Calculated properties

| formula | space group | theory | constant-volume heat capacity at 50 K [J/(mol K)] | constant-volume heat capacity at 100 K [J/(mol K)] | constant-volume heat capacity at 200 K [J/(mol K)] | constant-volume heat capacity at 298 K [J/(mol K)] | constant-volume heat capacity at 600 K [J/(mol K)] | constant-volume heat capacity at 1000 K [J/(mol K)] | measured |
|---|---|---|---|---|---|---|---|---|---|
| MgPTe$_3$ | C2/m | r2SCAN+rVV10 | 51.5 | 83.0 | 108.0 | 116.0 | 122.5 | 124.0 | - |
| PrV2O6(IO3) | Pbcm | r²SCAN | 46 | 114 | 196 | 240 | 295 | 313 | - |
| diiron triselenide (Fe2Se3) | C2/m | r²SCAN | 47.0 | 90.5 | 114.5 | 120.0 | 123.5 | 124.5 | - |
| BaFeSn2F8 | P-1 | r2SCAN+U | 84 | 170 | 246 | 271 | 292 | 296 | - |
| FeSn(BO$_3$)$_2$ | P$\bar{1}$ | r2SCAN+U | 15 | 55 | 118 | 156 | 211 | 233 | - |
| Cs$_2$PdF$_6$ | Fm$\bar{3}$m | r²SCAN | 76.5 | 121.5 | 170.1 | 192.6 | 215.1 | 220.5 | - |
| Nb$_3$Ni$_3$C | Fd$\bar{3}$m | r²SCAN | 38.5 | 94.5 | 137.2 | 153.3 | 168.0 | 172.2 | - |
| SrMnSi$_2$O$_6$ | C2/c | r2SCAN+U | 24 | 70 | 135 | 172 | 221 | 238 | - |
| MgFeGaO$_4$ | Imma | r2SCAN+U | 9.8 | 40.6 | 98.7 | 130.2 | 161.7 | 169.4 | - |
| CsYZnTe$_3$ | Cmcm | r2SCAN+rVV10 | 81.6 | 123.6 | 142.2 | 146.4 | 148.8 | 149.4 | - |
| Zr$_2$Se$_3$S | Pmn2$_1$ | r2SCAN+rVV10 | 43.8 | 95.4 | 131.4 | 141.0 | 147.6 | 148.8 | - |
| Ba6Fe8S15 | I4/m | r²SCAN | 226 | 438 | 612 | 667 | 708 | 719 | - |
| Ga$_2$Se$_2$S | Cc | r²SCAN | 38.5 | 74.5 | 105.5 | 115.5 | 122.0 | 124.0 | - |
| elemental silicon (Si) | C2/m | r²SCAN | 2.4 | 7.5 | 15.7 | 19.8 | 23.5 | 24.4 | Si (diamond, Fd-3m): heat capacity 20 J/(mol K) (300 K) |
| CaC6 | R-3m | r²SCAN | 11.2 | 26.6 | 58.1 | 82.6 | 130.2 | 154.7 | - |
| lizardite-1T (Mg$_3$Si$_2$O$_5$(OH)$_4$) | - | r2SCAN+rVV10 | 16 | 72 | 191 | 268 | 364 | 400 | Mg3Si2O5(OH)4 (chrysotile): heat capacity 273.68 J/(mol K) (298 K) |
| BaAg2GeTe3Se | P1 | r2SCAN+rVV10 | 113.6 | 162.4 | 188.0 | 193.6 | 198.4 | 199.2 | - |
| RbNa$_7$Co$_2$O$_6$ | C2/m | r2SCAN+U | 78 | 189 | 301 | 346 | 384 | 394 | - |
| In$_2$SiS$_3$ | P$\bar{1}$ | r2SCAN+rVV10 | 61.2 | 93.0 | 121.8 | 133.8 | 145.2 | 148.2 | - |
| CrP$_4$O$_{12}$ | P$\bar{1}$ | r2SCAN+U | 36 | 94 | 194 | 260 | 357 | 396 | - |
| double perovskite Ca$_2$ScOsO$_6$ | - | r²SCAN | 23 | 77 | 156 | 195 | 233 | 243 | - |
| Li5TaO5 | C2/c | r²SCAN | 19 | 63 | 151 | 201 | 252 | 265 | - |
| strontium selenate (SrSeO4) | Cmcm | r²SCAN | 29.4 | 60.6 | 93.6 | 112.2 | 136.2 | 144.0 | - |
| ZrNi4Sn | F-43m | r²SCAN | 43.8 | 94.2 | 130.8 | 140.4 | 147.0 | 148.8 | - |